Formula, Symmetry, Functional, EFG tensor eigenvalue V_zz for Bi [×10²¹ V/m²], η_Q(Bi), Modulus of the bismuth nuclear quadrupole coupling e²Qq/h [MHz], Highest NQR transition frequency for Bi [MHz], EFG tensor eigenvalue V_zz for Rh [×10²¹ V/m²], η_Q(Rh)
BiRh(SeO3)3, No. 19, DFT (r2SCAN), -27.0, 0.57, 275, 44.6, -4.00, 0.67